With r2SCAN shifted to the HSE06 gap, we obtain for Ca2 O8 Sn2 Ti1 (#12) a direct-transition absorption onset at α = 1 × 10⁴ cm⁻¹ of 4.43 eV, a calculated E_onset − E_g of 0.24 eV, a direct-transition absorption onset at α = 10 × 10⁴ cm⁻¹ of 4.77 eV, an α_direct at λ = 589 nm of 0.00 per μm and an ideal solar conversion efficiency of a 0.5 micron thick PV cell without phonon-assisted absorption of 0.0 %.

Calculations on Ga4 Zn2 Zr3 (#12) with r2SCAN yield an elastic constant C44 of 92.3 GPa, an elastic constant C55 of 54.9 GPa, an elastic constant C66 of 92.4 GPa, an elastic constant C15 of -13.5 GPa, an elastic constant C25 of 12.2 GPa and an elastic constant C35 of -26.7 GPa.

Calculations on NbCo2Ir (P4/mmm) with r2SCAN with spin–orbit coupling yield a Co orbital moment for magnetization along the c axis of 0.035 μB, a local orbital moment on Nb for spin quantisation along the a axis of -0.007 μB and a local orbital moment on Co for spin quantisation along the a axis of 0.047 μB.

With r2SCAN, we obtain for CsZr2(PO4)3 (R-3c) a largest ω_LO among the polar modes of 1205 cm-1.

Calculations on MnP-type platinum monosilicide with r2SCAN yield a N(E_F) with SOC of 0.23 per eV per atom and a cohesive energy with SOC of 5.56 eV/atom.

Calculations on Ta5Al3C (P63/mcm) with LDA yield a bulk elastic modulus of 205 GPa.

With r2SCAN, we obtain for Rh2 Ru1 Sc4 (#166) a shortest Sc–Rh bond length of 2.73 Å and a shortest Sc–Ru bond length of 2.74 Å.

With r2SCAN, we obtain for Ag4 Ba1 (#69) a mass density of 7.57 g/cc.

Calculations on Al1 Ga1 La6 Zn4 (#139) with r2SCAN yield a formation enthalpy of -0.38 eV/atom.

Calculations on Li3 Pd1 (#225) with r2SCAN (remark: metallic, and in good metals electrons carry most of the heat) yield a B/G of 2.70, a longitudinal wave velocity of 3.94 km s⁻¹, a transverse elastic wave velocity v_t of 1.96 km s⁻¹, an average acoustic velocity of 2.20 km s⁻¹, a Θ_D of 269 K and a κ_min of 0.74 W/(m·K).

Calculations on Cd1 Hg1 Mg2 Te4 (#6) with rVV10 (remark: doubtful: it includes the strain energy of another functional's geometry) yield a formation enthalpy of -0.44 eV/atom.

Measurements on MnSO4·H2O (C2/c) find a refractive index of 1.562 (szmikite, at 589 nm). With r2SCAN+U shifted to the HSE06 gap, we obtain for MnSO4·H2O (#15) a static refractive index n(0) of 1.60, a high-frequency relative permittivity of 2.57, an index of refraction at 589 nm of 1.62, a long-wavelength birefringence of 0.062, a Δn at 589 nm of 0.064 and an Abbe's number of 71.

With r2SCAN with hybrid band edges, we obtain for amorphous B0.6Hf0.4O1.7 on GaN (remark: a learned potential made the glass) a valence band discontinuity (barrier for holes) of 1.706 eV.

Calculations on Cu2 F9 Hg1 K3 (#5) with r2SCAN+U yield a magnetization M of 0.00 μ_B/atom.

With r2SCAN+U, we obtain for Fe1 La2 O6 Pt1 (#2) an effective mass of electrons at an angle of 21° to [111] of 1.4 mₑ, an effective mass of electrons at an angle of 20° to [1−1−1] of 1.5 mₑ and an effective mass of electrons at an angle of 10° to [101] of 2.4 mₑ.

Calculations on a film of I4/mmm Y2BiO2 (101) on P4/mmm K2PdCl4 (100) with r2SCAN+rVV10 yield a shortest interatomic distance across the interface of 2.69 Å and an interfacial dipole shift of -0.68 eV.

With HSE06, we obtain for Br6 Hg1 Mn1 Rb2 (#12) a magnitude of the largest Mn magnetic moment within atomic spheres of 4.52 μB.

Calculations on a vacant Al site in Al17 N3 O21 (#1) (on the 1a site, fractional coordinates 0.0, 1.0, 0.51) with r2SCAN with HSE06 band edges (remark: further charges may be stable) yield an emission bandwidth at 300 K for electron capture by a center of charge -2 of 0.79 eV.

With r2SCAN, we obtain for Ca2Pt4InAl3 (P-4m2) an electron occupation of the 3p subshell per aluminum atom of 2.3 and a band center ε_3p − E_F of occupied Al states of -3.49 eV.

With r2SCAN, we obtain for Ga1 S5 Sc1 Sr2 (#36) (remark: signs depend on the cell's orientation) a NLO coefficient d31 of -7.26 pm/V, a NLO coefficient d32 of 4.89 pm/V and a NLO coefficient d33 of 2.58 pm/V.

With HSE06+D3, we obtain for zirconium triselenide (#11) ([010], [100] shear strain component = +0.75%) an average nearest-neighbor distance ⟨d_NN⟩ of 2.529 Å, a shortest Zr–neighbor distance in the first coordination shell of 2.723 Å and a maximum distance from Zr to its first-shell neighbors of 2.871 Å.

With r2SCAN, we obtain for Cr1 Ir8 (#139) a color coordinate L* of 88, a CIELAB a* of 0.00, a yellowness (b*) of 0.00 and a metric chroma C*_ab of 0.00.

Calculations on C2 Hg1 N2 S2 (#14) with evGW@r2SCAN yield a calculated bandgap of 5.38 eV.

Calculations on amorphous Mg0.49Si0.43La0.08OxNy (N/(N+O) = 0.08) with HSE06 (remark: a learned potential made the glass) yield a calculated E_g (with band tails) of 4.578 eV.